KMn5Cl12 in P21/m, no. 11
functional: r²SCAN+U+rVV10
volume: 24.0 Å³/atom